Computed values

Cu3ZrSe4 [P-43m] was studied in r2SCAN, where its bulk modulus B equals 33 GPa.

NiCoCaGe₂ [#119] was studied in PET-OMat-S (machine-learned potential), where its bulk modulus B equals 86 GPa.